Calculated properties

La2AuAlTe5 (No. 36) by r²SCAN+rVV10 shifted to the HSE06 gap => refractive index at long wavelengths 3.38, electronic permittivity 11.5, refractive index at 589 nm 4.12, birefringence at long wavelengths 0.102, birefringence at 589 nm 0.364, onset of direct absorption at 1 per μm 1.23 eV
HfTi2Ni2Pd2As4 (No. 6) by r2SCAN meta-GGA => volume 16 Å³ per atom
Be3SiB2 (No. 206) by r2SCAN meta-GGA => density 2.49 g/cm³, energy above competing phases 1 meV/atom, cohesive energy 4.80 eV/atom
CsBiZn2Br8 (No. 148) by HSE06 hybrid DFT => theoretical band gap 3.6 eV
Rb3AgHg2F9 (No. 164) by r2SCAN meta-GGA => mean Bader charge (Rb) 0.92 e, mean Bader charge (Ag) 1.19 e, mean Bader charge (Hg) 1.33 e, mean Bader charge (F) -0.73 e
FeNb2S6 (No. 8), uniaxial strain ε = +1.6% along [010] by rVV10 => volume 19 Å³ per atom
SrAlAs (No. 62) by r2SCAN meta-GGA => net magnetic moment 0.0 μB per atom
RaPa4O10 (I4/mmm) by HSE06 hybrid DFT => theoretical band gap 0.0 eV
Mg4Ir7As6 (No. 229) by r2SCAN meta-GGA => states at the Fermi level 0.35 per eV per atom
MnPd3Cd2 (No. 10) by r2SCAN meta-GGA => formation energy -0.5 eV per atom
Ba2Ni2Ga (No. 15) by r2SCAN meta-GGA => states at the Fermi level per eV per atom of its element (Ba 5d) 0.34, states at the Fermi level per eV per atom of its element (Ni 3d) 0.45, states at the Fermi level per eV per atom of its element (Ga 4s) 0.032, states at the Fermi level per eV per atom of its element (Ga 4p) 0.48
La2GaSi (No. 26) by MACE-MPA-0 (machine-learned potential) (remark: without LO-TO splitting) => highest zone-center phonon frequency 237 cm⁻¹
CaLa2Co4Ga2 (C2/m) by r2SCAN meta-GGA => net magnetic moment 0.6 μB per atom
alpha-V2O5 (Pmmn), N on O's site, site 4e at 0.25 0.57 1.0 by HSE06 hybrid DFT => transition level above valence band (+3/+2) 1.84 eV, transition level below conduction band (+3/+2) 1.42 eV
Ag2GaAsSe4 (No. 82) by r²SCAN+rVV10 shifted to the HSE06 gap => refractive index at 589 nm (across c) 3.97, refractive index at 589 nm (along c) 3.94
Co3Cu (No. 123), neutral vacant Co site (next to 12 Co), 32 atoms per supercell by r2SCAN meta-GGA => density of states within about 0.4 eV of the Fermi level 0.757 states/eV per atom, spin polarisation near the Fermi level -65.48 %, net spin moment of the cell 42.26 μB, largest spin moment on one atom 1.968 μB
K2Cu2HfSe4 (No. 12) by r2SCAN meta-GGA => theoretical least direct gap 0.10 eV, theoretical band gap with spin-orbit coupling 0.10 eV
LaAuO3 (No. 221) by vdW-DF-cx => bulk modulus 164 GPa
Rh2AuGa2 (No. 127) by r2SCAN meta-GGA => states at the Fermi level 0.42 per eV per atom
CoIr (No. 62) by r2SCAN meta-GGA => log moment slope with log volume 1.65, hydrostatic bulk modulus 266 GPa
ordered BeCdS0.5Te1.5 (No. 115), using the Be2Zn2STe3 cell parameters by SCAN => theoretical smallest direct gap 1.302 eV
Al7BN8 (No. 8), antisite N on the Al sublattice, site 4b, x/a = 0.26, y/b = 0.25, z/c = 0.51 by r²SCAN with HSE06 band edges (remark: further charges may be stable) => transition level above valence band (-1/-2) 4.31 eV, transition level below conduction band (-1/-2) 0.78 eV
La5Bi4S (No. 71) by r²SCAN+rVV10 => bulk modulus 57 GPa
PbRhPuO6 (No. 163) by HSE06 hybrid DFT => theoretical band gap 1.6 eV
TlHfS2Cl (P21/m) by HISS => theoretical band gap 2.6 eV
VSbO5 (P2/c) by r²SCAN+rVV10 => volume 11 Å³ per atom
Ca2Pt3Au3Al4 (Cmmm) by r2SCAN meta-GGA (remark: doubtful: the cell and its end members may not have kept one structure) => energy of mixing from CaPt3Al2 and CaAu3Al2 in the P6/mmm structure 22.95 meV/atom
Ba4InBi (No. 15) by r2SCAN meta-GGA => quadrupole coupling size (Bi) 163 MHz, highest NQR line (Bi) 26.7 MHz
Ni3Te4 (No. 166), external pressure of 20 GPa by DFT (PBEsol) => density of states within about 0.2 eV of the Fermi level 0.582 states/eV per atom
aluminum arsenide, Ar interstitial migration, net charge 0 by r2SCAN meta-GGA => migration barrier (in all three dimensions) 1.16 eV
ordered Mg0.75Hg0.25O (No. 31), (2 1 0) face by r²SCAN+rVV10 => surface energy 1.3 J/m²
Sr2Ti7O16 (No. 148), T = 300 K by r2SCAN meta-GGA => lattice thermal conductivity within one 100 nm grain (a) 2.1 W/(m K), lattice thermal conductivity within one 100 nm grain (b) 2.1 W/(m K), lattice thermal conductivity within one 100 nm grain (c) 2.6 W/(m K)